DFT results

| Compound | Theory | Shortest interfacial contact distance [angstrom] | Interfacial dipole [eV] |
|---|---|---|---|
| face-centered cubic Ag(111)/trigonal MgI2(0001) interface, fit 2 | r²SCAN+rVV10 | 3.25 | 0.964 |